{"compound": "Ca2Cu3Al2", "space_group": "C2/m", "method": "DFT (r2SCAN)", "unscreened plasma energy of the conduction electrons [eV]": 4.55, "smallest principal Drude plasma energy ħω_p [eV]": 2.76, "ħω of the lowest plasmon [eV]": 12.02, "−ε′/ε″ (633 nm)": 0.64, "opaque-surface solar absorptance α_sol [%]": 37, "visible light transmittance of a 10 nm film [%]": 38}
{"compound": "1L BiOCl/Al (111) interface", "method": "r2SCAN+rVV10", "work of adhesion W_adh for rigid separation [J m-2]": 0.266, "height of the monolayer above the substrate surface [Å]": 3.381, "contact work function [eV]": 4.123, "VL shift on addition of the two-dimensional layer [eV]": 0.270}
{"compound": "rock-salt InP", "space_group": "Fm-3m", "system": "Ge substituting for P, 1 in 16", "method": "DFT (r2SCAN)", "length of lattice vector a [Å]": 5.510, "average bond length at the dopant site (6 nearest neighbors) [Å]": 2.840, "lattice volume change on a per-atom basis [%]": 0.953}
{"compound": "LaCaSi", "space_group": "Pnma, orthorhombic", "method": "DFT (r2SCAN)", "shortest Ca–Si distance [Å]": 3.02, "shortest La–Si distance [Å]": 3.29}
{"compound": "ZnGeF₆", "space_group": "R3̄, rhombohedral", "method": "DFT (r2SCAN)", "αe": 3.41, "e⁻ polaron binding energy [meV]": 187, "polaron effective mass m*p (electron) [m₀]": 1.1, "mean energy of the longitudinal polar phonons [meV]": 52}
{"compound": "Pb₃La₄", "space_group": "I4̄3d, cubic", "method": "DFT (r2SCAN)", "incompressibility [GPa]": 46}
{"compound": "Zn₃Cs₂I₈", "space_group": "Cm, monoclinic", "method": "r2SCAN+rVV10", "shortest Zn–I distance [Å]": 2.53, "shortest Cs–I distance [Å]": 3.88}
{"compound": "RhNiMo₂", "space_group": "Pmmn, orthorhombic", "method": "DFT (r2SCAN)", "C11 [GPa]": 492, "C12 [GPa]": 146, "C13 [GPa]": 183, "C22 [GPa]": 498, "C23 [GPa]": 177, "C33 [GPa]": 452}
{"compound": "AmAg₃F₇", "space_group": "Cm, monoclinic", "method": "DFT (r2SCAN)", "shortest Am–F distance [Å]": 2.17, "shortest Ag–F distance [Å]": 2.31}
{"compound": "Al₂Mo₅C₂N", "space_group": "R3̄m, rhombohedral", "system": "at 5 GPa", "method": "TASK", "near-Fermi-level density of states (DOS, window half-width ≈ 0.2 eV) [states/eV per atom]": 0.772}
{"compound": "AlTaY", "space_group": "P4/nmm, tetragonal", "method": "DFT (PBEsol)", "remark": "without LO-TO splitting", "maximum zone-center phonon frequency (no LO-TO splitting) [cm^-1]": 299}
{"compound": "Co₄La₈Sr", "space_group": "I4/m, tetragonal", "method": "r2SCAN, from the optical spectrum", "free-carrier plasma frequency ωp [eV]": 2.22}
{"compound": "MoMgSr₂O₆", "space_group": "I4/m, tetragonal", "method": "DFT (r2SCAN)", "αe": 3.17, "e⁻ polaron binding energy [meV]": 229, "polaron effective mass m*p (electron) [m₀]": 2.9, "mean energy of the longitudinal polar phonons [meV]": 69}
{"compound": "Ag₅Au₆Ge", "space_group": "Immm, orthorhombic", "system": "neutral Ag-on-Au antisite (AgAu) (next to 6 Ag, 4 Au and 2 Ge), 36 atoms per supercell, pure elements as reference", "method": "N12", "remark": "doubtful: it includes the strain energy of another functional's geometry", "E_form [eV]": 0.04}
{"compound": "C₄H₁₄O₆P₂Sn", "space_group": "P2₁/c, monoclinic", "method": "r2SCAN+rVV10", "incompressibility [GPa]": 13}
{"compound": "TiNbB4", "space_group": "Immm", "method": "DFT (r2SCAN)", "400–700 nm absorption cross section per volume of a sphere in water in the small-particle limit [μm²/μm³]": 17, "700–1350 nm absorption cross section per volume of a sphere in water in the small-particle limit [μm²/μm³]": 5.3}
{"compound": "Zr₂ScC₂", "space_group": "Immm, orthorhombic", "method": "DFT (r2SCAN)", "C11 [GPa]": 302, "C12 [GPa]": 61.9, "C13 [GPa]": 65.5, "C22 [GPa]": 374, "C23 [GPa]": 48.1, "C33 [GPa]": 260}
{"compound": "Mg2AuGa2", "space_group": "C2/m", "method": "DFT (r2SCAN)", "Ga–Ga nearest-neighbor distance [Å]": 2.49, "shortest Au–Ga distance [Å]": 2.61, "shortest Mg–Au distance [Å]": 2.72}
{"compound": "C₀.₀₇₃Ge₀.₉₂₇", "space_group": "Fd3̄m, cubic", "system": "randomly substituted solid solution", "method": "DFT (r2SCAN)", "formation energy [eV/atom]": 0.17}
{"compound": "LuNaCl₄", "space_group": "Pbcn, orthorhombic", "method": "r2SCAN+rVV10", "volume [Å^3/atom]": 26.0}
{"compound": "Sn₄PtPdLa₂", "space_group": "Pm, monoclinic", "method": "DFT (r2SCAN)", "C46 [GPa]": 5.4}
{"compound": "Mn₂Se₂S", "space_group": "R3̄m, rhombohedral", "method": "r2SCAN+rVV10", "net magnetization [μ_B/atom]": 1.60}
{"compound": "Al₇Ni₅Sc", "space_group": "Imm2, orthorhombic", "method": "DFT (r2SCAN)", "volume [Å^3/atom]": 13.4}
{"compound": "Al₈Ag₃Y₃", "space_group": "Immm, orthorhombic", "method": "DFT (r2SCAN)", "unscreened plasma energy of the conduction electrons [eV]": 2.57, "smallest principal Drude plasma energy ħω_p [eV]": 2.18, "ħω of the lowest plasmon [eV]": 13.97, "−ε′/ε″ (633 nm)": 0.02, "opaque-surface solar absorptance α_sol [%]": 39, "visible light transmittance of a 10 nm film [%]": 17}
{"compound": "Ag2HgSiSe4", "space_group": "I-42m", "system": "(001) surface, ending in half a plane of Ag over 2 Se", "method": "r2SCAN+rVV10", "tensile surface stress τ averaged over in-plane directions [N/m]": 0.2}
{"compound": "P4mm BaTiO3(110) on Fm-3m Mg2Si(110), fit 3", "method": "r2SCAN+rVV10 with HSE06 band edges", "valence-band edge of BaTiO₃ above that of Mg₂Si [eV]": -3.22, "conduction-band edge of BaTiO₃ above that of Mg₂Si [eV]": -0.473}
{"compound": "VW₃C₄", "space_group": "Cmm2, orthorhombic", "method": "hybrid DFT (HSE06)", "volume [Å^3/atom]": 10.0}
{"compound": "podlesnoite (BaCa₂C₂O₆F₂)", "method": "DFT (r2SCAN)", "incompressibility [GPa]": 66}
{"compound": "Rh2IrSb", "space_group": "I4/mmm", "system": "on the lattice of Rh2CoSb", "method": "DFT (r2SCAN)", "near-Fermi-level density of states (DOS, window half-width ≈ 0.2 eV) [states/eV per atom]": 1.341, "average Fermi velocity [10⁵ m/s]": 2.324}
{"compound": "CoRh", "space_group": "I4₁/amd, tetragonal", "method": "DFT (PBEsol)", "incompressibility [GPa]": 226}
{"compound": "ZnGeAsP", "space_group": "I4̄2d, tetragonal", "system": "randomly substituted solid solution", "method": "hybrid DFT (HSE06)", "computed band gap including spin-orbit coupling [eV]": 1.58, "computed lowest direct bandgap [eV]": 1.66, "computed band-gap bowing [eV]": 0.16}
{"compound": "Y2Ag5", "space_group": "Ibam", "method": "DFT (r2SCAN)", "lightness in the CIE L*a*b* color space": 79, "CIE a*": 1, "CIELAB b*": 3, "chroma C*": 3}